Computed values

r²SCAN+rVV10 gives a Pb3Rh2Se3(02-21) slab [R-3] a surface energy of 0.72 J/m².

r²SCAN+rVV10 gives a Sb4As2Se3(10-1) slab [C2/m] a surface energy of 0.22 J/m².

r²SCAN predicts that a Cs2LuGaO4(010) slab [P1] has a surface energy of 0.72 J/m².

r²SCAN+rVV10 predicts that a Be2AlSbTe2(310) slab [Cmc21] has a surface energy of 0.57 J/m².

r²SCAN predicts that a ScSbO3(10-10) slab [R3m] has a surface energy of 0.88 J/m².

PBEsol+SOC gives the (110) surface of USb [Fm-3m] (8.6 Å film) a surface energy of 1.36 J/m².

PBEsol gives a Sc2RhGeSi(001) slab [C2/m] (8.4 Å slab) a surface energy of 1.46 J/m².

r²SCAN predicts that the (10-13) surface of MnBe2 [P63/mmc] has a surface energy of 2.73 J/m².

PET-OMat-S (machine-learned potential) gives a Ti4CuGaN2(11-20) slab [P-6m2] (5.9 Å slab) a surface energy of 2.00 J/m².

r²SCAN gives a Cs3BAsP(010) slab [Cc] a surface energy of 0.19 J/m².

r²SCAN predicts that the (100) surface of BeB2C2 [Pnnm] has a surface energy of 0.14 J/m².

r²SCAN predicts that a Ca2AuN(150) slab [Cmcm] (remark: perhaps lowered by a distortion) has a surface energy of 0.69 J/m².

PBEsol predicts that an AlB2-type BaGa2(11-20) slab [P6/mmm] (13.1 Å slab) has a surface energy of 0.90 J/m².

r²SCAN+rVV10 predicts that a BaP2(10-2) slab [P21/c] has a surface energy of 0.74 J/m².

r²SCAN gives an orthorhombic I TiO2(010) slab a surface energy of 0.81 J/m². Experiment gives TiO2 (brookite, Pbca) a mean surface energy of 1 J/m² (calorimetry).

r²SCAN+rVV10 gives a CsI2Cl5(01-1) slab [P-1] a surface energy of 0.16 J/m².